First-principles data

| crystal | space group | functional | electron effective mass for density of states calculations [m₀] | N_c at 300 K [per cm³] | energy separation between the two lowest conduction bands [eV] | effective mass of holes [m₀] | m_dh* [m₀] | valence-band effective DOS at 300 K [per cm³] |
|---|---|---|---|---|---|---|---|---|
| rhombohedral NaLi2AsBr6 | No. 146 | r2SCAN+rVV10 | 12 | 1e+21 | 0.00 | 2.9 | 7.7 | 5.4e+20 |